- Ba2LaPuO6 (space group P21/c): DFT-r2SCAN ΔE_hull 0.0 meV per atom, cohesive energy of the solid 6.13 eV per atom, density 7.19 g/cc, ΔE_f with SOC -3.338 eV per atom
- Li2BiInSe4 (space group P2/m): DFT-r2SCAN ΔE_hull 45 meV per atom, cohesive energy of the solid 3.13 eV per atom, density 5.89 g/cc, ΔE_f with SOC -0.850 eV per atom
- Mg2InMoO6 (space group P1): r2SCAN+U ΔE_hull 52 meV per atom, density 5.31 g/cc
- C30H30O6S2 (space group C2): r2SCAN+rVV10 ΔE_hull 228 meV per atom, cohesive energy of the solid 4.91 eV per atom, density 1.44 g/cc
- SbO2F (space group Pnna): DFT-r2SCAN ΔE_hull 132 meV per atom, cohesive energy of the solid 3.87 eV per atom, density 5.10 g/cc, ΔE_f with SOC -1.587 eV per atom
- CsZnCmS3 (space group Cmcm): r2SCAN+rVV10 ΔE_hull 0.0 meV per atom, cohesive energy of the solid 4.35 eV per atom, density 5.44 g/cc, M_tot 0.00 μB per formula unit, ΔE_f with SOC -1.698 eV per atom
- La3CuO2Se3 (space group Pnma): DFT-r2SCAN ΔE_hull 0.0 meV per atom, cohesive energy of the solid 5.81 eV per atom, density 6.58 g/cc
- Cu3TaNbO8 (space group P1): DFT-r2SCAN ΔE_hull 35 meV per atom, cohesive energy of the solid 5.69 eV per atom, density 6.57 g/cc, ΔE_f with SOC -1.931 eV per atom
- RbPmF4 (space group Pnma): DFT-r2SCAN (remark: 4f levels left out) ΔE_hull 0.0 meV per atom, density 5.38 g/cc
- K2NaPaO4 (space group P2/m): DFT-r2SCAN ΔE_hull 13 meV per atom, cohesive energy of the solid 5.26 eV per atom, density 5.02 g/cc, ΔE_f with SOC -2.703 eV per atom
- BaCuScTeSe2 (space group Cmcm): r2SCAN+rVV10 ΔE_hull 40 meV per atom, cohesive energy of the solid 4.66 eV per atom, density 5.64 g/cc, ΔE_f with SOC -1.579 eV per atom
- Cu6IrO8Cl (space group Fm-3m): r2SCAN+U ΔE_hull 0.0 meV per atom, density 6.58 g/cc, ΔE_f with SOC -0.856 eV per atom
- In2TeSe (space group P-6m2): r2SCAN+rVV10 ΔE_hull 19 meV per atom, cohesive energy of the solid 3.15 eV per atom, density 5.58 g/cc, ΔE_f with SOC -0.525 eV per atom
- K3Ce2DySe6 (space group C2/m): r2SCAN+rVV10 (remark: 4f levels left out) ΔE_hull 4 meV per atom, density 4.74 g/cc, net moment μ_net not counting the dysprosium 4f electrons 0.00 μB per formula unit
- RbBiP2S6 (space group P21): r2SCAN+rVV10 ΔE_hull 0.0 meV per atom, cohesive energy of the solid 3.53 eV per atom, density 3.66 g/cc, ΔE_f with SOC -0.608 eV per atom
- NiCr(PO4)2 (space group P1): r2SCAN+U ΔE_hull 120 meV per atom, density 3.61 g/cc